Computed values

* LaAl (space group Cmcm): DFT (r2SCAN) volume of the conventional unit cell 425.1 Å³, number of atoms in the cell 16, volume per atom 26.57 Å³
* YAuSn (space group No. 186): MACE-MPA-0 (machine-learned potential) volume of the conventional unit cell 144.3 Å³, number of atoms in the cell 6
* RuGe (space group No. 221): DFT (r2SCAN) volume of the conventional unit cell 27.29 Å³, number of atoms in the cell 2
* Na2CuAlP2 (space group No. 72): vdW-DF3-opt2 volume of the conventional unit cell (24 atoms) 429.8 Å³